According to r2SCAN+rVV10, Pb$_{3}$SnTe$_{4}$ (P4/mmm) has a cell volume V of 268.7 Å³ and a number of formula units Z of 1.
At the OFR2 level, HfZr3H8 (I4/mmm) shows a unit cell volume of 212.6 Å³ and a number of formula units Z of 2.